Computed values

r2SCAN gives CoPd5Te (P4/mmm) a cobalt 3d density of states at the Fermi energy per eV per cobalt atom of 0.22, a palladium 4d density of states at the Fermi energy per eV per palladium atom of 0.26, a tellurium 5s density of states at the Fermi energy per eV per tellurium atom of 0.026 and a tellurium 5p density of states at the Fermi energy per eV per tellurium atom of 0.47.
r2SCAN gives Sr5Mg4Al (P4/mmm, tetragonal) a strontium 4d density of states at the Fermi energy per eV per strontium atom of 0.91 and an aluminum 3p density of states at the Fermi energy per eV per aluminum atom of 0.85.
r2SCAN gives RhZnGa (Pmmm) a rhodium 4d density of states at the Fermi energy per eV per rhodium atom of 0.33, a zinc 3d density of states at the Fermi energy per eV per zinc atom of 0.010, a gallium 4s density of states at the Fermi energy per eV per gallium atom of 0.028 and a gallium 4p density of states at the Fermi energy per eV per gallium atom of 0.26.
r2SCAN gives MoAs (P-6m2, hexagonal) a molybdenum 4d density of states at the Fermi energy per eV per molybdenum atom of 0.73, an arsenic 4s density of states at the Fermi energy per eV per arsenic atom of 0.006 and an arsenic 4p density of states at the Fermi energy per eV per arsenic atom of 0.075.